DFT results

Task: estimate the DFT (PBEsol) result for orthorhombic Sc2AsSbO8 (Cmmm).
Answer: harmonic average of the effective mass of holes over crystal directions 1.763 m_e, shear modulus (VRH average) 98.75 GPa, E_Hill 252.9 GPa, Hill-averaged Poisson ratio 0.281 and polycrystalline longitudinal elastic wave velocity v_l 7.965 km s⁻¹